Calculated properties

- PbCu2CdTe3S (Cm), temperature: 300, mass of: Pb, mass: 15.0: Boltzmann equation in r2SCAN+rVV10, with Pb's mass set to 15 (remark: without scattering by electrons) r2SCAN lattice thermal conductivity κ_lat in the b direction at 300 K from the Boltzmann transport equation with one element's mass altered 3.65 W/(m K), lattice thermal conductivity along the c axis at 300 K (BTE, r2SCAN, one element's mass modified) 2.80 W/(m K)